Simulation summary

Formula; Space group; Case; Theory; Surface formation energy [J m-2]
Ni12Pt3Al (112); P4/mmm; -; r²SCAN; 2.17
Bi2Te2O5(TeO3)2 (011); P2_1/c; top layer O, then BiTeO, O and TeO; r²SCAN; 0.47
Ba2TiOF6; Cc; (110) surface; r²SCAN+U+rVV10; 0.65
Ca2ScTaO6 (1-10); P-1; -; r²SCAN; 1.43